Compound; Space group; Theory; Remark; Result
MnCoMgF6; P42nm; r²SCAN+U; -; "unit cell volume 214.2 Å³; number of formula units Z 2"
Mo3HfN4; C2/m; MACE-MPA-0 (machine-learned potential); -; unit cell volume (16 atoms) 170.2 Å³
L10 FeNi; P4/mmm; SevenNet-l3i5 (machine-learned potential); -; "unit cell volume 22.52 Å³; number of atoms in the cell 2"
Ta3ZrSi3GeTe4; Cm; r²SCAN+D3(BJ); -; unit cell volume (24 atoms) 514.3 Å³
PtS2; P-3m1; MACE-MPA-0+D3(BJ) (machine-learned potential); doubtful: it relaxed to a cell whose proportions differ from the given one's by over 8%; "unit cell volume 54.80 Å³; number of formula units Z 1"
SnGeSSe; Pm; rev-vdW-DF2; -; "unit cell volume 192.6 Å³; number of atoms in the cell 8; volume per atom 24.07 Å³"
GeTa4C4Sn; P3m1; MACE-MPA-0 (machine-learned potential); -; "unit cell volume 156.3 Å³; number of formula units Z 1"
Ag5CuSn6; R-3; PBEsol; -; "unit cell volume (hexagonal axes) 785.1 Å³; number of formula units Z 3"
B11 TiAg; P4/nmm; revTPSS; -; "unit cell volume 66.88 Å³; number of atoms in the cell 4"
Au3Mg2Ca; P4/mmm; PET-OMat-S (machine-learned potential); -; "unit cell volume (Z = 1) 119.8 Å³; volume per atom 19.96 Å³"
In3Hg2AuLi3; P-62m; r²SCAN; -; "unit cell volume (9 atoms) 182.4 Å³; volume per atom 20.27 Å³"
Mn2OSe; R-3m; PBEsol; -; "unit cell volume (hexagonal axes) 158.6 Å³; number of atoms in the cell 12"